Calculations on a (010) slab of yttrium molybdenum oxide YMoO3 (space group Pnma) (on: cation) with r2SCAN+U (remark: with the H2O split) yield an adsorption energy of H2O on a metal or metalloid ion of -1.96 eV and an adsorption energy of H2O on a metal or metalloid ion less that of NH3 of -0.65 eV.